tetragonal Fe4IrPdGe2 in P-4m2 by SevenNet-l3i5 (machine-learned potential) (remark: doubtful: it relaxed to a cell whose proportions differ from the given one's by over 8%) => volume of the conventional unit cell (8 atoms) 104.5 Å³
Mg6CdZnO8 in Cmmm by DFT-LDA => volume of the conventional unit cell (32 atoms) 308.1 Å³
orthorhombic GeSi7C2 in Imm2 by SevenNet-0 (machine-learned potential) => volume of the conventional unit cell 312.6 Å³, number of atoms in the cell 20
hexagonal indium nitride in P63/mmc by PET-OMAD-S (machine-learned potential) => volume of the conventional unit cell 51.89 Å³, number of formula units Z 2
monoclinic In2CuAg in Pm by rev-vdW-DF2 => volume of the conventional unit cell (4 atoms) 80.58 Å³, volume per atom 20.14 Å³
hexagonal PrPtSn in P-62m by PET-OMat-S (machine-learned potential) => volume of the conventional unit cell (9 atoms) 212.9 Å³, volume per atom 23.66 Å³
tetragonal Sc2RuAl4Ge2 in I4/mmm by r²SCAN => volume of the conventional unit cell (Z = 2) 318.8 Å³
zinc-blende GeC in F-43m by optB88-vdW => volume of the conventional unit cell 99.90 Å³, number of formula units Z 4
orthorhombic Sr2CdAs2 in Cmc21 by GGA-PBE => volume of the conventional unit cell 589.0 Å³, number of formula units Z 4
InSb2Se4I in C2/m by r²SCAN => volume of the conventional unit cell 582.9 Å³, number of atoms in the cell 16, volume per atom 36.43 Å³
trigonal Ga5Al3Se7S in P3m1 by r²SCAN+D3(BJ) => volume of the conventional unit cell 387.1 Å³, number of formula units Z 1, volume per atom 24.20 Å³
monoclinic FeCo3 in C2/m by PET-OMat-S (machine-learned potential) => volume of the conventional unit cell (Z = 2) 88.65 Å³